formula, symmetry, system, theory, remark, RPA ferromagnetic stabilization energy [meV per magnetic atom]
Li5Fe7O12, C2, u: 6.0, the RPA on the spins' coupling (on r²SCAN+U's orbitals), -, -58
CaMoF6, R-3, -, the RPA on the spins' coupling (on r²SCAN+U's orbitals), too small to rank the orders, 0.0